Calculated properties

C12H28Cd3N30O2 (space group No. 5) was studied in r²SCAN+rVV10, where its electron mass 2° off the c-axis equals 1.1 m₀, its electron mass in a direction 2° away from the perpendicular to the b–c plane equals 7.4 m₀ and its conduction-band effective mass along b equals 15 m₀.
Within r²SCAN+rVV10, ordered MoTe0.5Se1.5 (space group No. 187) is found to have an electron effective mass in the ab plane of 0.52 m₀ and an electron effective mass along c of 19 m₀.
BiAlSCl4 (space group No. 82) was studied in r²SCAN+rVV10, where its electron effective mass in the ab plane equals 2.2 m₀ and its electron effective mass along c equals 15 m₀.
Cs2AgP (space group No. 63) was studied in r²SCAN+rVV10, where its conduction-band effective mass along b equals 0.35 m₀, its electron effective mass along c equals 0.38 m₀ and its effective mass of electrons along the crystallographic a axis equals 0.53 m₀.
Within r²SCAN+rVV10, Fr3RbNa2Bi2 (space group No. 156) is found to have an electron effective mass in the ab plane of 0.091 m₀ and an electron effective mass along c of 0.13 m₀.
Within r²SCAN+rVV10, BaAl2SnS6 (space group C2/c) is found to have an effective electron mass at 13° to the a direction of 0.27 m₀ and an electron mass transverse to that direction of 0.52 m₀.
2Ha-TaSe2 was studied in r²SCAN+rVV10, where its electron effective mass in the ab plane equals 0.90 m₀ and its electron effective mass along c equals 6.1 m₀.
Within r²SCAN, Li3Mg5GeSb3 (space group No. 160) is found to have an electron effective mass in the ab plane of 0.25 m₀ and an electron effective mass along c of 0.52 m₀.
Na2AlRh2O6 (space group No. 12) was studied in r²SCAN, where its conduction-band effective mass along b equals 35 m₀.
Within r²SCAN+rVV10, ordered CsBr0.4Cl0.6 (space group No. 12) is found to have a conduction-band effective mass along b of 0.40 m₀, an electron effective mass at 9° from the normal to the ab plane of 0.43 m₀ and an effective electron mass at 9° to the a direction of 0.47 m₀.
CsS2AtO8 (space group No. 12) was studied in r²SCAN, where its conduction-band effective mass along b equals 0.35 m₀, its electron effective mass at 9° from the normal to the ab plane equals 4.2 m₀ and its effective electron mass at 9° to the a direction equals 15 m₀.
Within r²SCAN, PuCoSbH (space group No. 156) is found to have an electron effective mass in the ab plane of 3.5 m₀ and an electron effective mass along c of 15 m₀.
RbScPb (space group No. 129) was studied in r²SCAN, where its electron effective mass in the ab plane equals 1.9 m₀.
Sr6CaMn4O13 (space group No. 4) was studied in r²SCAN+U, where its electron mass 14° off the c-axis equals 7.6 m₀ and its electron mass in a direction 14° away from the perpendicular to the b–c plane equals 44 m₀.
Na4MnCl6F (space group No. 119) was studied in r²SCAN+U+rVV10, where its electron effective mass in the ab plane equals 5.6 m₀ and its electron effective mass along c equals 1.7 m₀.
Within r²SCAN+rVV10, tetradymite-type Sb2Te2Se (space group R-3m) is found to have an electron effective mass in the ab plane of 0.12 m₀ and an electron effective mass along c of 0.13 m₀.
Rb2LiRhCl6 (space group No. 164) was studied in r²SCAN+rVV10, where its electron effective mass in the ab plane equals 1.2 m₀ and its electron effective mass along c equals 13 m₀.
Te6O11Br2 (space group No. 63) was studied in r²SCAN+rVV10, where its conduction-band effective mass along b equals 0.99 m₀, its electron effective mass along c equals 1.0 m₀ and its effective mass of electrons along the crystallographic a axis equals 2.4 m₀.
Sr5Al2As6 (space group Pbam) was studied in r²SCAN+rVV10, where its conduction-band effective mass along b equals 0.27 m₀, its electron effective mass along c equals 0.29 m₀ and its effective mass of electrons along the crystallographic a axis equals 1.1 m₀.
Within r²SCAN+rVV10, RbHBrCl (space group No. 8) is found to have a m_e* at 18° from [101] of 0.40 m₀, a conduction-band effective mass along b of 0.48 m₀ and a m_e* at 27° from [10−1] of 0.51 m₀.
NaV2O4 (space group No. 59) was studied in r²SCAN+U, where its electron effective mass along c equals 1.7 m₀, its effective mass of electrons along the crystallographic a axis equals 2.5 m₀ and its conduction-band effective mass along b equals 17 m₀.
Ba3As2 (space group No. 122) was studied in r²SCAN+rVV10, where its electron effective mass in the ab plane equals 0.94 m₀ and its electron effective mass along c equals 0.28 m₀.
La4MnOSe6 (space group No. 186) was studied in r²SCAN, where its electron effective mass in the ab plane equals 3.3 m₀ and its electron effective mass along c equals 1.8 m₀.
tetragonal Bi4Ti3O12 was studied in r²SCAN, where its electron effective mass in the ab plane equals 0.64 m₀ and its electron effective mass along c equals 10 m₀.